{"compound": "Nb", "space_group": "Pm-3n", "method": "PBEsol+DMFT", "γ [mJ/(mol K²)]": 3.612, "observed": "Nb (Im-3m): Sommerfeld coefficient = 7.8 mJ/(mol K²) (normal state, critically selected value, low-temperature calorimetry)"}
{"compound": "strontium copper iridium oxide Sr₃CuIrO₆", "space_group": "C2/c", "method": "r2SCAN", "isochoric heat capacity C_V at T = 50 K [J/(mol K)]": 43, "isochoric heat capacity C_V at T = 100 K [J/(mol K)]": 111, "isochoric heat capacity C_V at T = 200 K [J/(mol K)]": 191, "isochoric heat capacity C_V at T = 298 K [J/(mol K)]": 228, "isochoric heat capacity C_V at T = 600 K [J/(mol K)]": 261, "isochoric heat capacity C_V at T = 1000 K [J/(mol K)]": 270}
{"compound": "Lu-Cu-Al compound LuCuAl", "space_group": "P-62m", "method": "r2SCAN", "distance to the convex hull [meV per atom]": 0.0, "cohesive energy [eV atom⁻¹]": 4.43, "electronic DOS g(E_F) [per eV per atom]": 0.54, "bare linear specific-heat coefficient γ_b [mJ/(mol K²)]": 3.81, "crystallographic density D_x [g/cm^3]": 8.23}
{"compound": "CrB-type VB", "space_group": "Cmcm", "method": "r2SCAN", "wavenumber of the lowest-lying optical phonon at the Brillouin zone centre (negative if imaginary) [cm^-1]": 284.8, "average linear thermal expansion coefficient at 300 K [10⁻⁶/K]": 4.961, "mode-averaged Grüneisen parameter at T = 300 K": 1.393, "Cp (300 K) [J/(mol K)]": 33.32, "entropy at 298.15 K [J/(mol K)]": 23.46, "observed": "heat capacity = 36.02 J/(mol K) (298 K), standard entropy = 28 J/(mol K) (298 K)"}